Simulation summary

* NiV₂S₅ in Cmcm, No. 63: r²SCAN+rVV10 cell volume per atom 17.5 A^3/atom